Q: What does r2SCAN meta-GGA give for ordered In0.5Ga0.5F2 (space group Cmcm) (remark: elastically unstable)?
A: The density is 4.57 g/cm³.

Task: estimate the r2SCAN meta-GGA result for rock-salt ZrC (space group Fm-3m) (+1.5% equibiaxial strain in (110)).
Answer: density 6.411 g/cm³, mean distance to the nearest neighbour 2.365 Å, shortest distance from C to its first shell of neighbours 2.365 Å, longest distance from C to its first shell of neighbours 2.391 Å and strain normal to the (110) plane -0.730 %
Experiment gives unstrained ZrC (cubic face-centered, Fm-3m) a density of 6.6 g/cm³.

Q: What does r²SCAN+rVV10 give for HgCr2O4 (space group Fd-3m)?
A: The density is 7.54 g/cm³, the energy above competing phases is 40 meV/atom and the cohesive energy is 4.69 eV/atom.
Experimentally, it has a density of 7540 kg/m³ (cubic F).

Task: estimate the r2SCAN meta-GGA result for ZnSnSSe (space group R-3m).
Answer: density 5.696 g/cm³, mean distance to the nearest neighbour 2.710 Å, lattice constant a 3.920 Å, lattice constant c 38.80 Å and mean distance from the Zn site to its 6 nearest neighbours 2.655 Å

Q: What does r2SCAN meta-GGA give for Sc2GeS (space group R-3m)?
A: The density is 4.15 g/cm³, the energy above competing phases is 24 meV/atom, the cohesive energy is 5.24 eV/atom and the states at Fermi level is 0.20 per eV per atom.

Q: What does r2SCAN meta-GGA give for Y2SbS (space group Pnma)?
A: The density is 5.24 g/cm³, the energy above competing phases is 14 meV/atom, the cohesive energy is 5.25 eV/atom and the states at Fermi level is 0.34 per eV per atom.

Task: estimate the r2SCAN meta-GGA result for PbHgSSe (space group P2/m).
Answer: density 8.555 g/cm³, mean distance to the nearest neighbour 2.898 Å, lattice constant a 7.166 Å, lattice constant b 4.155 Å, lattice constant c 7.167 Å and β of the conventional cell 109.3 °

Task: estimate the r2SCAN meta-GGA result for Ca3GaO (space group Imma).
Answer: density 3.15 g/cm³, cohesive energy 3.90 eV/atom and states at Fermi level 0.725 per eV per atom

Q: What does r²SCAN+rVV10 give for a-ZTO (Zn:Sn = 51:49) (remark: a learned potential made the glass)?
A: The density is 6.196 g/cm³, the Young's modulus is 123.204 GPa, the mean coordination of the cations is 5.094, the mean bond length is 2.039 Å and the formation energy is -1.691 eV/atom.

Q: What does r2SCAN meta-GGA give for Sc2ZrSnO6 (space group R3)?
A: The density is 5.11 g/cm³, the energy above competing phases is 180 meV/atom and the cohesive energy is 6.56 eV/atom.

Task: estimate the r2SCAN meta-GGA result for TlIn5S7 (space group P21/m).
Answer: density 5.41 g/cm³, energy above competing phases -6 meV/atom and cohesive energy 3.41 eV/atom

Q: What does r2SCAN meta-GGA give for Cs2B6H6 (space group Fm-3m)?
A: The density is 2.55 g/cm³, the energy above competing phases is 28 meV/atom and the cohesive energy is 4.12 eV/atom.

Task: estimate the r2SCAN meta-GGA result for alumotantite (AlTaO4).
Answer: density 7.52 g/cm³, energy above competing phases -28 meV/atom and cohesive energy 7.01 eV/atom
In experiments on it, the density is 7.47 g/cm³ (alumotantite).